Calculated properties

formula, symmetry, functional, formation energy per atom [eV/atom]
MnP-type CrAs, -, r2SCAN+D3, -0.42
La4Co3O9, #62, r2SCAN+U, -2.80
V6WCr, Cmmm, r2SCAN, 0.01
Na2In2B2P4O16(OH)2, P21/c, r2SCAN, -2.28
Gd2CoAl4Si2, I4/mmm, MACE-MPA-0 (machine-learned potential), -0.63
PdAgAuBi, F-43m, r2SCAN, -0.07
Zr5Os4, #217, r2SCAN, -0.52
Fe11Si, #65, r2SCAN, -0.09
Tl2CoF4, #139, r2SCAN, -2.07
Sr6SnGeNF, F-43m, r2SCAN, -1.28
Ti4SiAsN2, #187, r2SCAN, -1.34
CoPtS4, #12, r2SCAN+rVV10, -0.40